Simulation summary

Q: What does LDA give for ordered CdS0.25Se0.5Te0.25 (Amm2, orthorhombic)?
A: The volume of the conventional unit cell is 450.4 Å³ and the number of atoms in the cell is 16.

Q: What does revPBE give for Au3CuSn4 (P-3m1, trigonal)?
A: The cell volume is 188.5 Å³, the number of atoms in the cell is 8 and the volume per atom is 23.57 Å³.

Q: What does optPBE-vdW give for HfZrN2 (P6_3/mmc, hexagonal)?
A: The conventional cell volume is 96.37 Å³, the number of formula units Z is 2 and the volume per atom is 12.05 Å³.

Q: What does HSE06 give for Zn3RhGa2 (Immm, orthorhombic)?
A: The cell volume (Z = 2) is 195.5 Å³.

Q: What does r2SCAN give for HoTi2Al (P6_3/mmc, hexagonal)?
A: The cell volume (8 atoms) is 173.4 Å³.

Q: What does r2SCAN give for Gd3O4 (P-3m1, trigonal)?
A: The conventional cell volume (70 atoms) is 1060 Å³ and the volume per atom is 15.14 Å³.

Q: What does r2SCAN give for Hf2TiO6 (P2_1/c, monoclinic)?
A: The cell volume is 400.7 Å³ and the number of atoms in the cell is 36.

Task: estimate the HSEsol+SOC result for Zr3TiN (Pm-3m, cubic).
Answer: cell volume 88.24 Å³ and number of formula units Z 1

Q: What does r2SCAN+U give for Ni2Te3O8 (C2/c, monoclinic)?
A: The volume of the conventional unit cell (Z = 4) is 740.0 Å³ and the volume per atom is 14.23 Å³.

Task: estimate the SCAN result for demicheleite-(I) (BiSI).
Answer: cell volume 385.4 Å³ and number of atoms in the cell 12

Task: estimate the r2SCAN result for Na2Si2O5 (Ccc2).
Answer: unit cell volume 492.5 Å³ and number of formula units Z 4

Task: estimate the PBEsol result for In7NAs6 (R3m, rhombohedral).
Answer: unit-cell volume (hexagonal axes) 1105 Å³ and number of formula units Z 3

Q: What does PET-OMAD-S (machine-learned potential) give for SnZnO2 (P-1)?
A: The cell volume V is 238.8 Å³ and the number of atoms in the cell is 16.

Task: estimate the r2SCAN result for LiICl2 (R-3m) (remark: doubtful: it relaxed to a cell whose proportions differ from the given one's by over 8%).
Answer: conventional cell volume (hexagonal axes) 413.0 Å³ and number of formula units Z 3

Q: What does r2SCAN+U give for FeTi3(PO4)6 (R3, rhombohedral)?
A: The unit cell volume (hexagonal axes) is 1385 Å³ and the number of atoms in the cell is 102.

Q: What does MEAM (force field) give for Fe3Ni5 (Pmm2, orthorhombic)?
A: The unit cell volume is 90.96 Å³, the number of atoms in the cell is 8 and the volume per atom is 11.37 Å³.

Q: What does r2SCAN+U give for Mg2FeV4O2(PO4)4(OH)2 (P-1)?
A: The unit cell volume is 355.1 Å³ and the number of formula units Z is 1.

Q: What does r2SCAN give for MgAs2O6 (P-31m)?
A: The conventional cell volume (Z = 1) is 89.46 Å³.

Q: What does SevenNet-0 (machine-learned potential) give for ordered Mg0.75Hg0.25O (P4/nmm, tetragonal)?
A: The cell volume V is 181.9 Å³, the number of atoms in the cell is 16 and the volume per atom is 11.37 Å³.

Q: What does rVV10 give for AlB2N3 (P3m1)?
A: The conventional cell volume is 108.6 Å³ and the number of atoms in the cell is 12.

Task: estimate the r2SCAN result for Sr6PN2F3 (C2/m).
Answer: conventional cell volume 520.6 Å³ and number of atoms in the cell 24

Q: What does PBEsol give for CoAl3 (P6_3/mmc, hexagonal)?
A: The volume of the conventional unit cell (8 atoms) is 110.6 Å³ and the volume per atom is 13.82 Å³.

Q: What does r2SCAN give for Cu5Ag (P2/m, monoclinic)?
A: The volume of the conventional unit cell is 74.65 Å³, the number of atoms in the cell is 6 and the volume per atom is 12.44 Å³.

Task: estimate the LDA result for CoCu3 (Fm-3m, cubic) (remark: doubtful).
Answer: conventional cell volume (Z = 4) 171.4 Å³